Calculated properties

MgV3O4 [#221] was studied in r²SCAN+U, where its unit-cell volume equals 79.52 Å³, its number of atoms in the cell equals 8 and its volume per atom equals 9.940 Å³.

Ba2Ag6As5 [#139] was studied in DFT (PBEsol), where its unit-cell volume equals 566.7 Å³ and its number of formula units Z equals 2.

Within DFT (PBEsol), La2ScAlO6 [#12] is found to have a unit-cell volume of 237.8 Å³ and a number of atoms in the cell of 20.

Within DFT (PBEsol), GaAl2P2N [#44] is found to have a unit-cell volume (Z = 2) of 200.5 Å³.

Within DFT (PBEsol), ZnBe4Se2Te3 [I-4m2] is found to have a unit-cell volume of 419.7 Å³ and a number of atoms in the cell of 20.

Ba2SrAl2Si2 [Immm] was studied in r2SCAN meta-GGA, where its unit-cell volume equals 423.8 Å³ and its number of formula units Z equals 2.

Within r²SCAN+rVV10, Hf3N4 [C2/m] is found to have a unit-cell volume of 182.4 Å³ and a number of atoms in the cell of 14.

Within DFT (PBE), cubic LaAlO3 is found to have a unit-cell volume of 55.34 Å³ and a number of formula units Z of 1.